DFT results

With r²SCAN with HSE06 band edges, we obtain for an Al/c-BN(001) Schottky contact (remark: this method failed its lab check) a Φ$_{Bn}$ of 2.60 eV and a Φ$_{Bp}$ of 3.18 eV.

With HSE06 + spin-orbit coupling, we obtain for electrons in Lu2O2S [P-3m1] a Seebeck coefficient α for a doping density of 1e+18/cm³ at 300 K of -420 μV/K, a Seebeck coefficient α for a doping density of 1e+19/cm³ at 300 K of -235 μV/K, a Seebeck coefficient α for a doping density of 1e+20/cm³ at 300 K of -118 μV/K and a Seebeck coefficient α for a doping density of 1e+21/cm³ at 300 K of -38 μV/K.

With r²SCAN, we obtain for Ir1 La4 O7 [C2/m, monoclinic] a NN Ir–O separation of 1.97 Å and a NN La–O separation of 2.31 Å.

Calculations on holes in Rb2PtF6 [P-3m1] with r²SCAN + spin-orbit coupling (remark: The holes are so heavy that they may hop rather than move in bands, which the calculation assumes) yield a Seebeck coefficient α for a doping density of 1e+18/cm³ at 600 K of 834 μV/K, a Seebeck coefficient α for a doping density of 1e+19/cm³ at 600 K of 636 μV/K, a Seebeck coefficient α for a doping density of 1e+20/cm³ at 600 K of 437 μV/K and a Seebeck coefficient α for a doping density of 1e+21/cm³ at 600 K of 233 μV/K.

Calculations on La1 Pd2 Y1 [P2$_{1}$/m, monoclinic] with r²SCAN yield an atomic volume of 24 A^3/atom.

Calculations on Ga4 S1 Se3 [Cm, monoclinic] (Cm order with 50% unlike pairs) with rVV10 yield a ΔE relative to the Cm ordered structure (39% unlike pairs) of -1.520 meV per atom.

Calculations on Cu1 In3 Y4 [P4/mmm, tetragonal] with r²SCAN yield a net spin moment of 0.0 μB per atom.

Calculations on Bi10 Mn1 Te7 [C2/m, monoclinic] with r²SCAN+rVV10 yield a largest local moment of 4.50 Bohr magnetons, a μ$_{0M}$ of 0.00 T, a magnitude of the spin polarisation P at the Fermi energy of 0.00 % and a ferromagnetic stabilization energy relative to the lowest competing magnetic order of -17 meV per magnetic atom.